Calculations on orthorhombic sodium tantalate (space group Imma) with r2SCAN+rVV10 yield a unit cell volume (Z = 4) of 233.6 Å³.
With SCAN+rVV10, we obtain for monoclinic MgMoSe₄ (space group C2/c) a unit cell volume (24 atoms) of 590.4 Å³ and a volume per atom of 24.60 Å³.
With r2SCAN+SOC, we obtain for hexagonal Ti₃Cu₄Ge₂ (space group P6̄2m) a volume of the conventional unit cell (9 atoms) of 125.9 Å³ and a volume per atom of 13.98 Å³.
Calculations on orthorhombic Ba₂Au₂In (space group Immm) with HSE06 yield a cell volume V (Z = 2) of 313.0 Å³.
Calculations on orthorhombic barium digermanide (space group Imma) with r²SCAN yield a conventional cell volume (36 atoms) of 1022 Å³ and a volume per atom of 28.40 Å³.
Calculations on orthorhombic HfZrMo₂Si₂ (space group Pmn2₁) with r2SCAN+SOC yield a unit cell volume of 199.7 Å³ and a number of formula units Z of 2.
Calculations on orthorhombic Pt₅Cu₂Sn (space group Pbam) with r²SCAN yield a cell volume (16 atoms) of 239.8 Å³.
Calculations on rhombohedral Zn₃ScAlO₆ (space group R3m) with r²SCAN yield a unit cell volume (hexagonal axes, Z = 3) of 368.9 Å³.
With r2SCAN+D3(BJ), we obtain for orthorhombic ZrI₂Br (space group Amm2) a unit-cell volume of 587.1 Å³, a number of atoms in the cell of 16 and a volume per atom of 36.69 Å³.
Calculations on hexagonal Ni₆TiGe₄ (space group P6̄m2) with r²SCAN yield a cell volume of 140.2 Å³, a number of formula units Z of 1 and a volume per atom of 12.74 Å³.
Calculations on P2Pb2O7 (space group Fd-3m) with PBE yield a unit cell volume of 1023 Å³ and a number of formula units Z of 8.
Calculations on orthorhombic PdSi₂P₃ (space group Imm2) with r²SCAN yield a unit cell volume of 220.0 Å³ and a number of formula units Z of 2.
Calculations on orthorhombic YAgSTe (space group Pmm2) with r²SCAN yield a cell volume of 103.6 Å³ and a number of formula units Z of 1.
Calculations on CaSiO2(OH)2 (space group Fdd2) with r2SCAN+rVV10 yield a volume of the unit cell (64 atoms) of 619.5 Å³.
Calculations on monoclinic calcium peroxide (space group C2/c) with r²SCAN yield a conventional cell volume of 147.7 Å³ and a number of formula units Z of 4.
With r2SCAN+rVV10, we obtain for rhombohedral MnTi₃S₆ (space group R3̄) a conventional cell volume (hexagonal axes) of 538.5 Å³ and a number of formula units Z of 3.